Calculated properties

[r2SCAN] Ca2BiNbO6 (space group I4/m): conventional cell volume (Z = 2) = 281.8 Å³
[r2SCAN] EuDyCuS₃ (space group Pnma): conventional cell volume (24 atoms) = 509.5 Å³
[SevenNet-0 (machine-learned potential)] MgLu2GeO6 (space group R3): volume of the conventional unit cell (hexagonal axes, 30 atoms) = 345.0 Å³
[r2SCAN+rVV10] La₂Th₂Pu (space group R-3m): unit cell volume (hexagonal axes, Z = 3) = 485.7 Å³, volume per atom = 32.38 Å³